Simulation summary

layered perovskite Sr2RuO4 in I4/mmm | DFT-r2SCAN | unit cell volume 189.8 Å³ | number of formula units Z 2
orthorhombic WNb6 in Fmmm | DFT-PBEsol | volume of the conventional unit cell (28 atoms) 479.7 Å³
Sc2Te2Se in Cc | optB86b-vdW | unit cell volume 557.5 Å³ | number of formula units Z 4
orthorhombic GeZrO3 in Pnma | DFT-PBEsol | cell volume (20 atoms) 248.9 Å³
hexagonal HfPdGe in P-6m2 | DFT-r2SCAN | unit cell volume 50.39 Å³ | number of formula units Z 1
orthorhombic Ga3As2Sb in Imm2 | DFT-PBE | cell volume 310.8 Å³ | number of formula units Z 2
orthorhombic Co5Ni6Ir in Immm | DFT-r2SCAN | unit cell volume (24 atoms) 264.7 Å³ | volume per atom 11.03 Å³
cubic ordered Ga0.25Al0.75N in P-43m | PET-OMAD-S+D3(BJ) (machine-learned potential) | cell volume V (8 atoms) 84.18 Å³
tetragonal KAgSe in P4/nmm | DFT-r2SCAN | cell volume V 156.5 Å³ | number of formula units Z 2
AlNbO4 in F-43m | DFT-PBEsol | conventional cell volume 568.0 Å³ | number of formula units Z 4
hexagonal HoHg3 in P63/mmc | DFT-r2SCAN | unit cell volume (8 atoms) 183.8 Å³
monoclinic Rb3La2UTe6 in C2/m | r2SCAN+rVV10 | unit-cell volume (Z = 2) 960.5 Å³
rhombohedral Sr2AgSb in R-3m | DFT-r2SCAN | volume of the unit cell (hexagonal axes, 12 atoms) 375.6 Å³
tetragonal La4InSbS9 in P41212 | B3LYP (remark: it relaxed far from the starting structure) | unit cell volume 3265 Å³ | number of formula units Z 8
monoclinic Ga7Sn3 in C2/m | DFT-PBEsol | unit cell volume (20 atoms) 413.9 Å³
LiCuSi4P6 in Cm | DFT-HSE06 | cell volume V 439.8 Å³ | number of atoms in the cell 24 | volume per atom 18.32 Å³